[r2SCAN+rVV10] monoclinic La₄Sr₃Se₈ [C2/m, monoclinic]: worst-axis ρ0λ = 40.6 ×10⁻¹⁶ Ω m²
[DFT-r2SCAN] tetragonal AlAg₄Sc₅ [P4/mmm, tetragonal], (1 1 0) surface, t_film = 7.2 Å: surface energy γ = 1.30 J/m^2
[PET-OMat-S (machine-learned potential)] tetragonal W₃TaHf₄Si₄ [I-42m, tetragonal] (remark: doubtful: the cell and its end members may not have kept one structure): HfTaSi–HfWSi mixing energy (P4/nmm endmembers as reference) = -13.80 meV atom⁻¹
[DFT-r2SCAN] tetragonal MgNdSi₂ [I4₁/amd, tetragonal]: ΔHf = -0.58 eV atom⁻¹
[DFT-r2SCAN] tetragonal CrMo₂W [P4/mmm, tetragonal]: volume magnetization μ0M = 0.049 T, spin polarization at EF = -8 %
[DFT-HSE06] trigonal ZnSb₂ [P-3m1, trigonal]: density of states within about 0.2 eV of the Fermi energy = 0.337 states/eV per atom, average band velocity magnitude at EF = 10.04 10⁵ m/s
[DFT (LDA)] trigonal Sn₃Ag₃Cu₄ [P3m1, trigonal] (remark: doubtful: it includes the strain energy of another functional's geometry): ΔHf = 0.15 eV atom⁻¹
[TM] cubic SrGeF₆ [Fm-3m, cubic]: mean atomic volume = 18.8 A^3/atom
[SOGGA] trigonal V₂PbO₆ [P-31m, trigonal]: mean atomic volume = 12.4 A^3/atom
[r2SCAN+rVV10] hexagonal ScB₂ (0001)/cubic SrN₂O₆ (111) interface: shortest interfacial contact distance = 1.91 angstrom, dipole-induced potential shift at the interface = -1.35 eV
[DFT-PBEsol] rhombohedral Al₅B₂P₂As₅ [R3m, rhombohedral]: ΔHf = -0.17 eV atom⁻¹
[r2SCAN+rVV10] rhombohedral MoS₂ (0001)/tetragonal SnO₂ (100) interface, fit 2: work of separation W_sep = 0.322 J/m^2, shortest interfacial contact distance = 3.02 angstrom, dipole-induced potential shift at the interface = -0.560 eV
[HSE06 + spin-orbit coupling] monoclinic Li₂Sn(OH)₆·2H₂O [P2₁/c, monoclinic], hole transport (remark: The holes are so heavy that they may hop rather than move in bands, which the calculation assumes): maximum PF/τ at 300 K = 7.4 ×10¹⁰ W/(m K² s), maximum PF/τ at 600 K = 7.9 ×10¹⁰ W/(m K² s), maximum PF/τ at 900 K = 8.8 ×10¹⁰ W/(m K² s)
[r2SCAN+U] tetragonal VSiO₉P₂ [P4/ncc, tetragonal]: first moment of the normalized vanadium partial phonon density of states = 346 cm^-1, first moment of the normalized silicon partial phonon density of states = 602 cm^-1, first moment of the normalized phosphorus partial phonon density of states = 654 cm^-1, first moment of the normalized oxygen partial phonon density of states = 534 cm^-1
[DFT-r2SCAN] BaPdAg2 [Cmcm]: Bader volume averaged over Ba sites = 27.8 Å3, Bader volume averaged over Pd sites = 21.9 Å3, Bader volume averaged over Ag sites = 24.9 Å3
[r2SCAN+rVV10] cubic TmMg (100)/3C-Ag (100) interface: work of separation W_sep = 2.36 J/m^2, shortest interfacial contact distance = 2.70 angstrom, Φ(TmMg) − Φ(Ag) = -1.20 eV
[DFT-r2SCAN] tetragonal ZnTbSbO [P4/nmm, tetragonal]: mass per unit volume = 7.68 g/cm³, energy above the convex hull of competing phases = 6 meV atom⁻¹
[r2SCAN+rVV10] triclinic C₁₄H₁₃N₂O₆V [P-1, triclinic]: nearest-neighbour bond length d(H–C) = 1.08 angstrom, nearest-neighbour bond length d(C–O) = 1.30 angstrom, nearest-neighbour bond length d(N–C) = 1.30 angstrom, shortest C–C bond length = 1.37 angstrom, nearest-neighbour bond length d(V–O) = 1.59 angstrom
[DFT-r2SCAN] rhombohedral HfBa₄O₆ [R-3c, rhombohedral], 300 K: cutoff frequency for 50% of the phonon heat transport = 45 cm^-1, cutoff frequency for 90% of the phonon heat transport = 187 cm^-1
[DFT-r2SCAN] hexagonal NbHfCAs [P-6m2, hexagonal]: mean atomic volume = 15.0 A^3/atom
[GFN1-xTB (tight binding)] rhombohedral Ga₃InN₄ [R3m, rhombohedral]: lowest optical-branch frequency at the BZ center (negative for an imaginary mode) = 59.17 cm^-1
[DFT-r2SCAN] monoclinic PtZnAc₂O₆ [P2₁/c, monoclinic]: electric field gradient Vzz at Zn = 0.35 ×10²¹ V/m², quadrupole asymmetry parameter for zinc = 0.28, absolute value of eQV_zz/h at the zinc nucleus = 1.02 MHz, maximum zinc nuclear quadrupole resonance (NQR) frequency = 0.302 MHz, electric field gradient Vzz at Ac = -21.4 ×10²¹ V/m², quadrupole asymmetry parameter for actinium = 0.20
[DFT-r2SCAN] Mg2ZrNbN4 [P2/m]: electric field gradient Vzz at Zr = 0.48 ×10²¹ V/m², quadrupole asymmetry parameter for zirconium = 0.90, absolute value of eQV_zz/h at the zirconium nucleus = 2.03 MHz, maximum zirconium nuclear quadrupole resonance (NQR) frequency = 0.546 MHz, electric field gradient Vzz at Nb = 2.62 ×10²¹ V/m², quadrupole asymmetry parameter for niobium = 0.55
[DFT-r2SCAN] monoclinic Ru₄Ca₃SrO₁₂ [Pm, monoclinic]: stiffness matrix element C11 = 274 GPa, stiffness matrix element C12 = 120 GPa, stiffness matrix element C13 = 173 GPa, stiffness matrix element C22 = 343 GPa, stiffness matrix element C23 = 121 GPa, stiffness matrix element C33 = 288 GPa